DFT results

Compound	Space group	Method	Result
Sc6P2OS3	C2/m	r²SCAN	formation energy relative to the convex hull 104 meV atom⁻¹; cohesive energy Ec 5.65 eV/atom; density of states at the Fermi level 0.32 per eV per atom; unrenormalized Sommerfeld coefficient γ0 9.1 mJ/(mol K²); density ρ 3.60 g/cm3
ScCrCo2Sb2	Pmn21	r²SCAN	formation energy relative to the convex hull 90 meV atom⁻¹; cohesive energy Ec 4.01 eV/atom; density of states at the Fermi level 0.48 per eV per atom; unrenormalized Sommerfeld coefficient γ0 6.78 mJ/(mol K²); density ρ 7.13 g/cm3; formation energy per atom including spin-orbit coupling -0.330 eV/atom
PtAu14Zn	Amm2	r²SCAN	formation energy relative to the convex hull 42 meV atom⁻¹; cohesive energy Ec 3.48 eV/atom; density of states at the Fermi level 0.21 per eV per atom; unrenormalized Sommerfeld coefficient γ0 7.8 mJ/(mol K²); density ρ 18.23 g/cm3; formation energy per atom including spin-orbit coupling -0.038 eV/atom
Y6C2Bi3	I4/mmm	r²SCAN+rVV10	formation energy relative to the convex hull 21 meV atom⁻¹; cohesive energy Ec 5.28 eV/atom; density of states at the Fermi level 0.32 per eV per atom; unrenormalized Sommerfeld coefficient γ0 8.2 mJ/(mol K²); density ρ 6.83 g/cm3; formation energy per atom including spin-orbit coupling -0.795 eV/atom